DFT results

[r²SCAN] CsAgGeF6 [P312, No. 149]: electron density of states mass = 0.64 m_e, effective density of conduction states at 300 K = 1.3e+19 per cm³, distance to the next conduction band = 3.47 eV, hole mass = 48 m_e, hole density of states mass = 36 m_e, effective density of valence states at 300 K = 5.4e+21 per cm³
[r²SCAN] K2BaIrO5 [Immm, No. 71]: electron density of states mass = 8.8 m_e, effective density of conduction states at 300 K = 6.6e+20 per cm³, distance to the next conduction band of its spin = 0.02 eV, hole mass = 4.6 m_e, hole density of states mass = 7.5 m_e, effective density of valence states at 300 K = 5.1e+20 per cm³
[r²SCAN] Y3CmS6 [P2_1/m, No. 11]: electron density of states mass = 0.94 m_e, effective density of conduction states at 300 K = 2.3e+19 per cm³, distance to the next conduction band of its spin = 0.49 eV, hole mass = 0.76 m_e, hole density of states mass = 1.0 m_e, effective density of valence states at 300 K = 2.6e+19 per cm³
[r2SCAN+rVV10] C4H4Al2Br6N2 [P21/c]: electron density of states mass = 16 m_e, effective density of conduction states at 300 K = 1.6e+21 per cm³, distance to the next conduction band = 0.00 eV, hole mass = 4.7 m_e, hole density of states mass = 5.1 m_e, effective density of valence states at 300 K = 2.9e+20 per cm³
[r2SCAN+rVV10] C7H12O6 [P2_1, No. 4]: electron density of states mass = 7.1 m_e, effective density of conduction states at 300 K = 4.8e+20 per cm³, distance to the next conduction band = 0.00 eV, hole mass = 6.7 m_e, hole density of states mass = 11 m_e, effective density of valence states at 300 K = 9.3e+20 per cm³
[r2SCAN+U] YCrO4 (yttrium chromate(V)) [I4_122, No. 98]: electron density of states mass = 5.9 m_e, effective density of conduction states at 300 K = 3.6e+20 per cm³, distance to the next conduction band of its spin = 0.26 eV, distance to the conduction bottom of the other spin = 0.65 eV, hole mass = 5.7 m_e, hole density of states mass = 8.5 m_e
[r2SCAN+rVV10] C13H9NOS [P2_1, No. 4]: electron density of states mass = 13 m_e, effective density of conduction states at 300 K = 1.2e+21 per cm³, distance to the next conduction band = 0.00 eV, hole mass = 5.3 m_e, hole density of states mass = 6.9 m_e, effective density of valence states at 300 K = 4.5e+20 per cm³
[r2SCAN+rVV10] C3H2AgN3O3 [P2_1/c, No. 14]: electron density of states mass = 2.8 m_e, effective density of conduction states at 300 K = 1.2e+20 per cm³, distance to the next conduction band = 0.00 eV, hole mass = 11 m_e, hole density of states mass = 8.6 m_e, effective density of valence states at 300 K = 6.3e+20 per cm³
[r2SCAN+U+rVV10] NH4Fe(SO4)2 [R3, No. 146]: electron density of states mass = 20 m_e, effective density of conduction states at 300 K = 2.2e+21 per cm³, distance to the next conduction band of its spin = 0.01 eV, hole mass = 5.4 m_e, hole density of states mass = 5.7 m_e, effective density of valence states at 300 K = 3.5e+20 per cm³
[r²SCAN] NaErWMoO8 [I-4, No. 82]: electron density of states mass = 4.6 m_e, effective density of conduction states at 300 K = 2.5e+20 per cm³, distance to the next conduction band = 0.48 eV, hole mass = 3.4 m_e, hole density of states mass = 7.0 m_e, effective density of valence states at 300 K = 4.6e+20 per cm³
[r²SCAN] Rh(Se2O5)(SeO4) [Cc, No. 9]: electron density of states mass = 9.4 m_e, effective density of conduction states at 300 K = 7.3e+20 per cm³, distance to the next conduction band of its spin = 0.00 eV, distance to the conduction bottom of the other spin = 1.60 eV, hole mass = 3.5 m_e, hole density of states mass = 5.4 m_e
[r²SCAN] α-samarium metaborate: electron density of states mass = 6.3 m_e, effective density of conduction states at 300 K = 4e+20 per cm³, distance to the next conduction band = 0.29 eV, hole mass = 2.3 m_e, hole density of states mass = 3.7 m_e, effective density of valence states at 300 K = 1.8e+20 per cm³
[r²SCAN] TlCaO2Cl [P2_1/m, No. 11]: electron density of states mass = 0.64 m_e, effective density of conduction states at 300 K = 1.3e+19 per cm³, distance to the next conduction band = 1.38 eV, hole mass = 4.4 m_e, hole density of states mass = 8.7 m_e, effective density of valence states at 300 K = 6.4e+20 per cm³
[r2SCAN+U] BaCr2PaO8 [P-1, No. 2]: electron density of states mass = 14 m_e, effective density of conduction states at 300 K = 1.3e+21 per cm³, distance to the next conduction band of its spin = 0.00 eV, distance to the conduction bottom of the other spin = 0.74 eV, hole mass = 5.1 m_e, hole density of states mass = 4.7 m_e
[r²SCAN] Ba2LaAg5S6 [C2/m]: electron density of states mass = 0.85 m_e, effective density of conduction states at 300 K = 2e+19 per cm³, distance to the next conduction band = 0.57 eV, hole mass = 1.4 m_e, hole density of states mass = 1.4 m_e, effective density of valence states at 300 K = 4.2e+19 per cm³
[r2SCAN+U] Na5Fe3F14 [P2_1/c, No. 14]: electron density of states mass = 18 m_e, effective density of conduction states at 300 K = 2e+21 per cm³, distance to the next conduction band of its spin = 0.00 eV, distance to the conduction bottom of the other spin = 0.25 eV, hole mass = 36 m_e, hole density of states mass = 12 m_e
[r2SCAN+rVV10] Cs2LiAmBr6 [Fm-3m, No. 225]: electron density of states mass = 2.7 m_e, effective density of conduction states at 300 K = 1.1e+20 per cm³, distance to the next conduction band of its spin = 3.50 eV, distance to the conduction bottom of the other spin = 2.67 eV, hole mass = 3.3 m_e, hole density of states mass = 5.9 m_e
[r2SCAN+rVV10] Pr2GeBrCl [P3m1, No. 156]: electron density of states mass = 0.96 m_e, effective density of conduction states at 300 K = 2.4e+19 per cm³, distance to the next conduction band = 2.37 eV, hole mass = 1.1 m_e, hole density of states mass = 2.4 m_e, effective density of valence states at 300 K = 9.5e+19 per cm³
[r2SCAN+rVV10] C4H3BrClN3 [P2_1/c, No. 14]: electron density of states mass = 7.6 m_e, effective density of conduction states at 300 K = 5.3e+20 per cm³, distance to the next conduction band = 0.00 eV, hole mass = 4.1 m_e, hole density of states mass = 4.0 m_e, effective density of valence states at 300 K = 2e+20 per cm³
[r²SCAN] Cd2RhF8 [C2/m]: electron density of states mass = 7.3 m_e, effective density of conduction states at 300 K = 5e+20 per cm³, distance to the next conduction band of its spin = 2.03 eV, distance to the conduction bottom of the other spin = 1.74 eV, hole mass = 30 m_e, hole density of states mass = 16 m_e
[r²SCAN] Na3H2F [C2/c, No. 15]: electron density of states mass = 0.98 m_e, effective density of conduction states at 300 K = 2.4e+19 per cm³, distance to the next conduction band = 0.80 eV, hole mass = 2.1 m_e, hole density of states mass = 3.8 m_e, effective density of valence states at 300 K = 1.9e+20 per cm³
[r²SCAN] CuCrGeS4 [Imma]: electron density of states mass = 0.69 m_e, effective density of conduction states at 300 K = 1.4e+19 per cm³, distance to the next conduction band of its spin = 0.18 eV, hole mass = 0.94 m_e, hole density of states mass = 1.2 m_e, effective density of valence states at 300 K = 3.5e+19 per cm³
[r²SCAN] BaMgBe2(BO3)2F2 [P-3c1, No. 165]: electron density of states mass = 0.54 m_e, effective density of conduction states at 300 K = 9.8e+18 per cm³, distance to the next conduction band = 0.36 eV, hole mass = 3.5 m_e, hole density of states mass = 4.5 m_e, effective density of valence states at 300 K = 2.4e+20 per cm³
[r²SCAN] beta-Mg2P2O7 [C2/m]: electron density of states mass = 0.47 m_e, effective density of conduction states at 300 K = 8.2e+18 per cm³, distance to the next conduction band = 3.29 eV, hole mass = 2.6 m_e, hole density of states mass = 3.1 m_e, effective density of valence states at 300 K = 1.4e+20 per cm³